{"compound": "Zn₂Cd₂S₃Te", "space_group": "No. 160", "method": "DFT (PBEsol)", "volume of the conventional unit cell (hexagonal axes) [Å³]": 574.3, "number of formula units Z": 3, "volume per atom [Å³]": 23.93}
{"compound": "Sc₁₄Pb₂N₁₀S₃", "space_group": "No. 187", "method": "r2SCAN meta-GGA", "unit cell volume (Z = 1) [Å³]": 409.5}
{"compound": "hafnium zirconium nitride (HfZrN₂)", "space_group": "No. 194", "method": "r2SCAN meta-GGA", "volume of the unit cell [Å³]": 95.04, "number of formula units Z": 2}
{"compound": "Ni8Sn", "space_group": "I4/mmm", "method": "r2SCAN+rVV10", "cell volume (18 atoms) [Å³]": 203.7}
{"compound": "MgBa₂B₂O₆", "space_group": "No. 166", "method": "r2SCAN+D4", "unit cell volume (hexagonal axes) [Å³]": 407.1, "number of atoms in the cell": 33, "volume per atom [Å³]": 12.34}
{"compound": "FeSrP₂O₇", "space_group": "No. 14", "method": "r2SCAN+U", "conventional cell volume [Å³]": 565.8, "number of atoms in the cell": 44}
{"compound": "A15 V₃Sb", "method": "DFT (PBE)", "unit cell volume [Å³]": 119.9, "number of formula units Z": 2, "volume per atom [Å³]": 14.99}
{"compound": "intermetallic NbIrNiAl", "space_group": "No. 131", "method": "PET-OMat-S (machine-learned potential)", "unit-cell volume (8 atoms) [Å³]": 117.0}
{"compound": "Ag3GeCl2F6", "space_group": "C2/m", "method": "r2SCAN meta-GGA", "volume of the unit cell (24 atoms) [Å³]": 382.1}
{"compound": "Ca2HFCl2", "space_group": "P-4m2", "method": "HSE06 hybrid DFT", "unit cell volume [Å³]": 103.1, "number of formula units Z": 1}
{"compound": "Ga₂In₂NAs₃", "space_group": "No. 8", "method": "DFT (PBEsol)", "volume of the unit cell (Z = 2) [Å³]": 347.6, "volume per atom [Å³]": 21.72}
{"compound": "MnP-type IrSi", "space_group": "Pnma", "method": "PBE0", "cell volume V [Å³]": 111.0, "number of atoms in the cell": 8}
{"compound": "ZnAl", "space_group": "P4/mmm", "method": "r2SCAN meta-GGA", "unit-cell volume [Å³]": 30.60, "number of atoms in the cell": 2}
{"compound": "LaSi₃Ge₂", "space_group": "No. 44", "method": "HSE06 hybrid DFT", "conventional cell volume (12 atoms) [Å³]": 233.6, "volume per atom [Å³]": 19.47}
{"compound": "L10 PtFe", "space_group": "P4/mmm", "method": "DFT (PBE)", "cell volume V [Å³]": 27.99, "number of atoms in the cell": 2}
{"compound": "intermetallic MoIr", "space_group": "No. 166", "method": "SevenNet-0 (machine-learned potential)", "cell volume (hexagonal axes) [Å³]": 90.68, "number of atoms in the cell": 6}
{"compound": "holmium molybdenum boride (HoMoB₄)", "space_group": "No. 55", "method": "r2SCAN+rVV10", "unit cell volume [Å³]": 250.1, "number of formula units Z": 4}
{"compound": "MnFeNi2", "space_group": "Cmmm", "method": "PET-OMat-S (machine-learned potential)", "unit-cell volume [Å³]": 92.41, "number of atoms in the cell": 8}
{"compound": "YScTa2Ga4As4", "space_group": "C222", "method": "MACE-MPA-0 (machine-learned potential)", "unit cell volume [Å³]": 410.7, "number of formula units Z": 2}
{"compound": "SnI₄ (tin(IV) iodide)", "space_group": "No. 215", "method": "HSE06+D3", "volume of the unit cell (5 atoms) [Å³]": 268.5, "volume per atom [Å³]": 53.71}
{"compound": "Ga₅Al₂As₄Bi₃", "space_group": "No. 160", "method": "DFT (PBEsol)", "unit-cell volume (hexagonal axes) [Å³]": 1110, "number of atoms in the cell": 42}
{"compound": "calcium selenide (Ca₄Se₃)", "space_group": "No. 166", "method": "DFT (PBEsol)", "unit cell volume (hexagonal axes, Z = 3) [Å³]": 587.3}
{"compound": "intermetallic Hf₂Zr₂CuAu", "space_group": "No. 123", "method": "r2SCAN meta-GGA", "unit cell volume (Z = 1) [Å³]": 118.9}
{"compound": "B1 lead selenide", "method": "MACE-MPA-0 (machine-learned potential)", "cell volume [Å³]": 241.7, "number of atoms in the cell": 8, "volume per atom [Å³]": 30.22}